Simulation summary

| compound | symmetry | theory | result |
|---|---|---|---|
| Ag2LiF6 | C2/c, monoclinic | DFT (r2SCAN) | unit cell volume 467.3 Å³; number of atoms in the cell 36 |
| ZrCdTl2Se4 | I-42m, tetragonal | r²SCAN+rVV10 | unit cell volume (16 atoms) 445.4 Å³ |
| Pt2W | Immm, orthorhombic | EAM (force field) | unit cell volume 96.47 Å³; number of formula units Z 2 |
| PbVCSn | P3m1 | PET-OMat-S (machine-learned potential) | unit cell volume (4 atoms) 85.46 Å³; volume per atom 21.36 Å³ |
| diamond-cubic Ge | Fd-3m | DFT (r2SCAN) | unit cell volume (8 atoms) 183.2 Å³ |
| ZnTe | F-43m, cubic | DFT (r2SCAN) | unit cell volume 226.0 Å³; number of atoms in the cell 8 |
| SnCdAg2S2Se2 | Fmm2, orthorhombic | r²SCAN-L | unit cell volume 850.8 Å³; number of formula units Z 4; volume per atom 26.59 Å³ |
| ZrHfSe3Te | P3m1, trigonal | rev-vdW-DF2 | unit cell volume 157.1 Å³; number of formula units Z 1 |